According to DFT-r2SCAN, SrAl2As2 (P2/m, #10) has a mean Bader basin volume (Sr) of 19.7 Å³, a mean Bader basin volume (Al) of 11.4 Å³ and a mean Bader basin volume (As) of 38.4 Å³.

At the HSE06 + spin-orbit coupling level, free carriers (electrons) in quartz (silicon dioxide) (P3221, #154) shows a highest power factor over relaxation time (300 K) of 3.0 ×10¹⁰ W/(m K² s), a highest power factor over relaxation time (600 K) of 8.2 ×10¹⁰ W/(m K² s) and a highest power factor over relaxation time (900 K) of 15 ×10¹⁰ W/(m K² s).

According to DFT-r2SCAN, La2ScAu3Ga4 (P-4m2) has a plasma frequency of 3.66 eV, a rms Fermi velocity of 4.55 ×10⁵ m/s, a resistivity times mean free path of 18.1 ×10⁻¹⁶ Ω m², a lowest plasma frequency of 2.44 eV, a highest plasma frequency of 4.14 eV and a resistivity times mean free path along best axis of 14.9 ×10⁻¹⁶ Ω m².

According to DFT-r2SCAN, CaRuAsF (P4/nmm, #129) has a nearest neighbours (Ca–F) of 2.36 Å and a nearest neighbours (Ru–As) of 2.42 Å.

At the DFT-r2SCAN level, ordered NaSi0.75Ge0.25 (Pmm2, #25) shows a formation energy of -0.05 eV per atom.

According to r2SCAN+rVV10 with HSE06 band edges, Fm-3m NaI(100) on P4/nmm BaHCl(001) has a valence offset (film less substrate) of 0.260 eV and a conduction offset (film less substrate) of 0.295 eV.

According to vdW-DF2, Y2In2S (R-3m, #166) has a volume of 28.8 Å³ per atom.

At the r2SCAN with HSE06 band edges level, the HfOs/ZnO(0001) interface (remark: this method failed its lab check) shows an electron barrier of -0.47 eV and a hole barrier of 2.97 eV.

At the r2SCAN+rVV10 level, TiAlN2(001) (P4/mmm) [rock salt (100)] deposited on Au(100) (Fm-3m) shows a work of separation of 2.23 J/m², a shortest distance across of 2.61 Å and a contact potential of -3.52 eV.

According to r2SCAN with HSE06 band edges, vanadium at the silicon position in zinc-blende silicon carbide (remark: further charges may be stable) has a zero phonon line (hole capture at charge 0) of 1.40 eV, a relaxation energy (hole capture at charge 0) of 0.29 eV, a mean phonon energy (hole capture at charge 0) of 92 meV, a lower bound on the Huang Rhys factor (hole capture at charge 0) of 3.1, a classical barrier to nonradiative capture (hole capture at charge 0) of 1.08 eV and an emission peak if radiative (hole capture at charge 0) of 1.11 eV.

According to DFT-HSE06, Sr2InWO6 (P21/c) has a computed band gap of 1.56 eV.

At the r2SCAN + spin-orbit coupling level, free carriers (electrons) in CaB2O4 (calcium metaborate) (Pbcn, #60) shows a Seebeck coefficient at 600 K (doping 1e+18 per cm³) of -505 μV/K, a Seebeck coefficient at 600 K (doping 1e+19 per cm³) of -309 μV/K and a Seebeck coefficient at 600 K (doping 1e+20 per cm³) of -133 μV/K.